DFT results

* monoclinic SrCa4P8 (space group C2/m, monoclinic): r²SCAN formation energy from the elements -1.07 eV atom⁻¹
* Mg2Ti3O8 (space group P63mc): r²SCAN formation energy from the elements -3.21 eV atom⁻¹
* monoclinic Hf5ZrN5 (space group C2/m, monoclinic): r²SCAN formation energy from the elements -1.75 eV atom⁻¹
* Cs2SiCl6 (space group Fm-3m): PET-MAD-S 1.6 (machine-learned potential) formation energy from the elements -1.81 eV atom⁻¹
* Sc4PdAu2Ga (space group R-3m): MACE-MPA-0 (machine-learned potential) formation energy from the elements -0.78 eV atom⁻¹
* tetragonal Ti2Rh2AsP (space group P-4m2, tetragonal): SevenNet-0 (machine-learned potential) formation energy from the elements -0.90 eV atom⁻¹
* AgPd2O4 (space group Fd-3m): r²SCAN formation energy from the elements -0.40 eV atom⁻¹
* rhombohedral Cu4Nb3WO12 (space group R-3, rhombohedral): r²SCAN formation energy from the elements -1.97 eV atom⁻¹